With PBEsol+DMFT, we obtain for the (110) face of TiIrCoSi [F-43m] (8.3 Å thick) (remark: not the ground state) an electronic specific heat coefficient of 17.028 mJ/(mol K²). Calculations on Y<sub>4</sub>CoCuS<sub>2</sub> [Amm2] (under biaxial strain of +3% in the (001) plane) with PBEsol+DMFT yield an electronic specific heat coefficient of 14.344 mJ/(mol K²). Calculations on CaLaFe4Ge4 [P4/mmm] with PBEsol+DMFT yield an electronic specific heat coefficient of 50.35 mJ/(mol K²). Calculations on the (101) face of SrCo<sub>2</sub>Sb<sub>2</sub> [I4/mmm] (4.0 Å thick) with PBEsol+DMFT yield an electronic specific heat coefficient of 60.30 mJ/(mol K²). With PBEsol+DMFT, we obtain for CoInRu<sub>4</sub> [Pm] an electronic specific heat coefficient of 24.582 mJ/(mol K²). With PBEsol+DMFT, we obtain for CrRh<sub>12</sub>Zn<sub>3</sub> [P4/mmm] an electronic specific heat coefficient of 56.22 mJ/(mol K²). With PBEsol+DMFT, we obtain for Ti<sub>3</sub>W<sub>3</sub>Ge<sub>2</sub>Si [P-62m] an electronic specific heat coefficient of 19.071 mJ/(mol K²). With PBEsol+DMFT, we obtain for PdNiAgIn2 [P3m1] (at 12 GPa) an electronic specific heat coefficient of 6.270 mJ/(mol K²).